Computed values

Calculations on a NiAs/InGaP$_2$(110) Schottky contact with r2SCAN with HSE06 band edges (remark: this method failed a lab check: a barrier's change between two contacts on one III–V crystal; this method failed a lab check: a barrier's change between two nitrides or other such compounds on Si or Ge) yield an n-type Schottky barrier height of 0.806 eV and a p-type Schottky barrier height of 0.927 eV.